Calculated properties

Te2Se in P63mc, hexagonal by an independent-particle absorption spectrum (r²SCAN, shifted to G0W0's gap) (remark: by direct transitions alone, 0.07 eV above the indirect gap) => absorption onset (α = 1 μm⁻¹) 0.79 eV
MgZn2S3 in Cmc21, orthorhombic by r²SCAN with independent particles and HSE06's gap, where absorption reaches 1 per μm => absorption onset (α = 1 μm⁻¹) 3.86 eV